Re2Os in P63/mmc by r2SCAN+rVV10 -> mass density 21.67 g/cm3, energy relative to the most stable decomposition products 98 meV atom⁻¹, atomization energy per atom 8.18 eV per atom, density of states at the Fermi level 0.75 per eV per atom
SiTeSe in P42/nmc by r2SCAN+rVV10 -> mass density 4.44 g/cm3, energy relative to the most stable decomposition products 42 meV atom⁻¹, atomization energy per atom 3.59 eV per atom
a-Fe₆₆Si₁₈B₁₆ (at.%) by r2SCAN (remark: a learned potential made the glass) -> ρ 6.750 g/cm3, mean coordination number 11.955, average bond length 2.472 angstrom, energy of formation from the elements -0.068 eV per atom
ZnIn2Ga9 in P4/mmm by r2SCAN -> mass density 6.56 g/cm3